crystal, symmetry, system, theory, result
rhombohedral KBa₃NbO₆, "R3̄c, #167", temperature: 600 K, r2SCAN, lattice thermal conductivity 1.6 W/(m K); isotopically pure lattice thermal conductivity 1.6 W/(m K); lattice thermal conductivity in 100 nm grains 1.4 W/(m K); lattice thermal diffusivity 0.68 mm²/s; isochoric heat capacity 2.29 MJ/(m³ K); heat capacity weighted anharmonic linewidth percent of frequency 6.3
monoclinic AgCd₅Cl₁₂, "C2/m, #12", -, HSE06, sizes of the largest moments within atomic spheres (Ag) 0.43 μB; sizes of the largest moments within atomic spheres (Cl) 0.12 μB
rhombohedral Ba₂SnWO₆, "R3̄, #148", -, "HSE06 with spin-orbit coupling where it matters, averaged at 300 K, over all directions", mean hole mass in HSE06 0.38 mₑ
monoclinic Eu₂BN₂I, "P2₁/m, #11", -, r2SCAN, gap slope with pressure 46.3 meV/GPa; computed gap slope with log volume -1.73 eV; computed least direct gap slope with log volume -2.10 eV; log moment slope with log volume 0.01; hydrostatic bulk modulus 37.4 GPa